{"formula": "Mg3HfIr8", "sg": "P3m1", "xc": "DFT (PBEsol)", "average volume per atom [A^3/atom]": 16.1}
{"formula": "tetragonal TiPt₁₂In₃", "sg": "No. 123", "xc": "DFT (r2SCAN)", "average volume per atom [A^3/atom]": 15.9}
{"formula": "orthorhombic MgRhIn₄", "sg": "No. 51", "xc": "DFT (r2SCAN)", "average volume per atom [A^3/atom]": 22.1}
{"formula": "tetragonal DyFe₂PaO₈", "sg": "No. 119", "xc": "r2SCAN+U", "average volume per atom [A^3/atom]": 13.4}
{"formula": "tetragonal Y₂SiS", "sg": "No. 141", "xc": "MACE-MPA-0 (machine-learned potential)", "average volume per atom [A^3/atom]": 23.3}
{"formula": "orthorhombic AlSCl", "sg": "No. 29", "xc": "r2SCAN+rVV10", "average volume per atom [A^3/atom]": 23.7}
{"formula": "tetragonal Y₂Sc₂CSb₂", "sg": "No. 139", "xc": "PET-OMAD-S (machine-learned potential)", "average volume per atom [A^3/atom]": 21.9}
{"formula": "hexagonal MgAl₃", "sg": "No. 194", "xc": "DFT (r2SCAN)", "average volume per atom [A^3/atom]": 17.3}
{"formula": "TiW", "sg": "Cmmm", "xc": "DFT (LDA)", "average volume per atom [A^3/atom]": 15.2}
{"formula": "hexagonal V₆Sn₂C", "sg": "No. 189", "xc": "DFT (r2SCAN)", "average volume per atom [A^3/atom]": 14.5}
{"formula": "tetragonal V₂S", "sg": "No. 129", "xc": "rVV10", "average volume per atom [A^3/atom]": 14.7}
{"formula": "monoclinic Co₃(PO₄)₄", "sg": "No. 14", "xc": "r2SCAN+U", "average volume per atom [A^3/atom]": 12.5}